Task: estimate the r2SCAN+rVV10 result for Na₂NiO₂ in Immm.
Answer: magnetic moment per formula unit 0.00 μB

Q: What does GGA-PBE give for LaFeZn₂ in P4/mmm (remark: not the ground state)?
A: The magnetic moment per formula unit is 2.17 μB.

Q: What does GGA-PBE give for Na₄NpO₅ in I4/m?
A: The magnetic moment per formula unit is 0.00 μB.

Q: What does r2SCAN+rVV10 give for sulfuryl fluoride (SO₂F₂) in P4₁2₁2?
A: The magnetic moment per formula unit is 0.00 μB.

Q: What does r²SCAN give for Cr4ZnB4 in Immm?
A: The magnetic moment per formula unit is 0.00 μB.

Q: What does r²SCAN give for MnPtO₄ in I4₁md?
A: The magnetic moment per formula unit is 0.00 μB.

Task: estimate the GGA-PBEsol result for Fe7Sn in I4/mmm (remark: another spin order may be lower).
Answer: magnetic moment per formula unit 15.72 μB

Q: What does r²SCAN give for Ba4SnS4F4 in I-42m?
A: The magnetic moment per formula unit is 0.00 μB.